Calculated properties

Bi3SbSe6 [P21/m] was studied in r2SCAN+rVV10, where its monolayer IP equals 5.29 eV, its monolayer EA equals 4.12 eV, its monolayer thickness excluding van der Waals radii equals 10.62 Å, its layer-to-layer distance in the crystal equals 11.60 Å and its closest atomic contact between neighboring layers equals 3.32 Å.